Computed values

GGA-PBEsol gives FeCo3Sn4 (Im-3m) a cell volume V (16 atoms) of 239.6 Å³ and a volume per atom of 14.97 Å³.
PET-OMat-S (machine-learned potential) predicts that Si3C (Imm2) has a cell volume V of 240.0 Å³, a number of formula units Z of 4 and a volume per atom of 15.00 Å³.